Within r2SCAN+rVV10 shifted to the HSE06 gap, Hg2ReO5 [P-1] is found to have a theoretical offset of the absorption onset above the band gap of 0.45 eV, an energy at which direct absorption first reaches 10 per micrometre of 3.60 eV, a 589 nm absorption coefficient due to k-conserving transitions of 0.00 per μm and a maximum theoretical PV efficiency for a 0.5-micrometer-thick absorber (direct absorption only) of 6.0 %.
Cs2CuP [Cmcm] was studied in r2SCAN+rVV10 shifted to the HSE06 gap, where its theoretical offset of the absorption onset above the band gap equals 0.26 eV, its energy at which direct absorption first reaches 10 per micrometre equals 2.21 eV, its 589 nm absorption coefficient due to k-conserving transitions equals 4.5 per μm and its maximum theoretical PV efficiency for a 0.5-micrometer-thick absorber (direct absorption only) equals 21.6 %.